monoclinic yttrium tungstate (space group C2/c, #15), temperature: 300; HSE06; four-phonon scattering rate normalized to the total rate for heat-carrying phonons at room temperature (BTE at the HSE06 level): 6.4 %; phonon mean free path at which the normalized cumulative κL reaches 0.5 (BTE with HSE06, T = 300 K): 15.3 nm